* KCeSe4 (space group P4/nbm): DFT-PBEsol cell volume (Z = 2) 324.4 Å³
* Sc5Bi4As (space group I4/mmm): r2SCAN+rVV10 unit-cell volume (Z = 2) 510.0 Å³, volume per atom 25.50 Å³
* NbS₂IBr (space group P1̄): rVV10 unit-cell volume 269.9 Å³, number of formula units Z 2
* AgMg6GaS8 (space group Cm): DFT-HSE06 unit cell volume (32 atoms) 722.6 Å³
* Rb₄NaIn₂TaSe₈ (space group P4₂/nmc): r2SCAN+rVV10 conventional cell volume 966.1 Å³, number of atoms in the cell 32
* ordered Cd₀.₅Zn₀.₅Al₂O₄ (space group C2/m): MACE-MPA-0 (machine-learned potential) cell volume (28 atoms) 290.8 Å³
* Al₃Mo₅ (space group Imm2): DFT-r2SCAN unit cell volume (16 atoms) 244.1 Å³
* GaV₂O₆ (space group Cm): DFT-HSE06 cell volume V (Z = 2) 264.6 Å³
* Sr2CaSbCl3 (space group P4/mmm): DFT-r2SCAN cell volume (7 atoms) 236.9 Å³, volume per atom 33.84 Å³
* Pd₄Pt₂CoAl₂ (space group Cm): DFT-r2SCAN unit cell volume (18 atoms) 256.9 Å³
* NbRuS₄ (space group C2/m): r2SCAN+rVV10 cell volume V 457.2 Å³, number of formula units Z 4
* Hf₃Ge₂ (space group P4/mbm): PET-OMAD-S (machine-learned potential) volume of the conventional unit cell (10 atoms) 183.7 Å³, volume per atom 18.37 Å³
* HfNb₃Si₂C₆ (space group P3m1): DFT-PBEsol unit cell volume (Z = 1) 155.9 Å³
* FeNiB (space group Ima2): DFT-PBEsol cell volume V 103.7 Å³, number of formula units Z 4
* LaMoO₄ (space group C2/c): r2SCANh cell volume 328.3 Å³, number of formula units Z 4
* In2NBr (space group P-6m2): rVV10 volume of the conventional unit cell 212.9 Å³, number of atoms in the cell 8, volume per atom 26.61 Å³